Computed values

CsMgScS3 in Cmcm, temperature: 600 / r2SCAN / lattice thermal conductivity along c at 600 K by the Boltzmann equation in r2SCAN 1.32 W/(m K)